Calculated properties

Formula	Symmetry	Theory	Result
CsLuI2Cl2	Cmcm	r²SCAN+rVV10	unit cell volume 1067 Å³; number of atoms in the cell 24
Cd₂EuP₂	P-3m1	optB88-vdW	volume of the unit cell 116.0 Å³; number of atoms in the cell 5; volume per atom 23.20 Å³